Calculated properties

largely disordered Pt3La/a-Al2O3 interface, with 4.5 interfacial O atoms per nm²; r²SCAN (remark: a learned potential made the glass); electrode work function (WF) after interface cleavage: 3.231 eV
largely disordered LuZr/a-HfO2 interface, with 7 interfacial O atoms per nm²; r²SCAN (remark: a learned potential made the glass); electrode work function (WF) after interface cleavage: 3.331 eV
crystalline Nb3Ti/a-Al2O3 interface; r²SCAN (remark: a learned potential made the glass); electrode work function (WF) after interface cleavage: 4.408 eV; W_sep (unrelaxed): 3.541 J m-2
crystalline Tc/a-ZrO2 interface, with 2 interfacial O atoms per nm²; r²SCAN (remark: a learned potential made the glass); electrode work function (WF) after interface cleavage: 5.132 eV; W_sep (unrelaxed): 2.608 J m-2
Pt3Ni/a-HfO2 interface; r²SCAN (remark: a learned potential made the glass); electrode work function (WF) after interface cleavage: 5.16 eV; W_sep (unrelaxed): 1.85 J m-2
CdTl on amorphous ZrO2; r²SCAN (remark: a learned potential made the glass); electrode work function (WF) after interface cleavage: 3.609 eV; W_sep (unrelaxed): 0.314 J m-2
CaNi/a-Al2O3 interface; r²SCAN (remark: a learned potential made the glass); electrode work function (WF) after interface cleavage: 2.71 eV; W_sep (unrelaxed): 2.23 J m-2
crystalline Nb3Be/a-HfO2 interface, with 7 interfacial O atoms per nm²; r²SCAN (remark: a learned potential made the glass); electrode work function (WF) after interface cleavage: 4.739 eV; W_sep (unrelaxed): 3.066 J m-2